La4RhIrAu2 (P2/m, #10) | DFT-r2SCAN | C44: 32.1 GPa | C55: 31.6 GPa | C66: 25.2 GPa | C15: -10.6 GPa | C25: 10.5 GPa | C35: 0.3 GPa
Sr2PdAu3 (Pmm2, #25) | DFT-r2SCAN | C11: 57.6 GPa | C12: 35.7 GPa | C13: 36.4 GPa | C22: 113 GPa | C23: 88.7 GPa | C33: 110 GPa
C10H12O4N2 (P-1, #2) | r²SCAN+rVV10 | C44: 36.9 GPa | C55: 7.8 GPa | C66: 4.9 GPa | C14: 0.7 GPa | C15: 0.6 GPa | C16: -1.2 GPa
C12H10O16Tb2 (P-1, #2) | r²SCAN+rVV10 | C44: 44.2 GPa | C55: 21.4 GPa | C66: 35.4 GPa | C14: 10.8 GPa | C15: -11.3 GPa | C16: 7.0 GPa
Hf2TiNi2Pd2As4 (Pm, #6) | DFT-r2SCAN | C46: 0.1 GPa
WFe2B (Cmcm) | DFT-r2SCAN | C44: 151 GPa | C55: 197 GPa | C66: 197 GPa
ErRh3Si2 (Imma) | DFT-r2SCAN | C44: 116 GPa | C55: 87.8 GPa | C66: 82.8 GPa
Cd2ZnTe3 (Cc, #9) | r²SCAN+rVV10 | C11: 72.2 GPa | C12: 34.8 GPa | C13: 29.7 GPa | C22: 72.8 GPa | C23: 30.2 GPa | C33: 75.9 GPa
Na2In2SiS6 (Cc, #9) | DFT-r2SCAN | C44: 9.2 GPa | C55: 14.4 GPa | C66: 14.8 GPa | C15: -1.6 GPa | C25: -0.3 GPa | C35: -4.3 GPa
Ni2TaGa (Fm-3m, #225) | DFT-r2SCAN | C11: 238 GPa | C12: 203 GPa | C44: 102 GPa
Ir6GaAl5 (Cmmm, #65) | DFT-r2SCAN | C11: 419 GPa | C12: 151 GPa | C13: 186 GPa | C22: 419 GPa | C23: 187 GPa | C33: 376 GPa
Sr2Zn3In (Cm, #8) | DFT-r2SCAN | C46: 4.3 GPa
DyCoSi2 (Cmcm, #63) | DFT-r2SCAN | C11: 203 GPa | C12: 91.6 GPa | C13: 70.2 GPa | C22: 233 GPa | C23: 115 GPa | C33: 238 GPa
Sr2LaRh (P4/nmm, #129) | DFT-r2SCAN | C11: 44.5 GPa | C12: 17.7 GPa | C13: 11.6 GPa | C33: 34.6 GPa | C44: 8.8 GPa | C66: 11.3 GPa
Ba2Sn3Bi4 (P-1, #2) | r²SCAN+rVV10 | C44: 12.7 GPa | C55: 1.8 GPa | C66: 34.3 GPa | C14: 1.1 GPa | C15: 0.1 GPa | C16: -0.3 GPa
TaNb2Zn (P4mm) | DFT-r2SCAN | C11: 226 GPa | C12: 171 GPa | C13: 119 GPa | C33: 248 GPa | C44: 52.9 GPa | C66: 72.7 GPa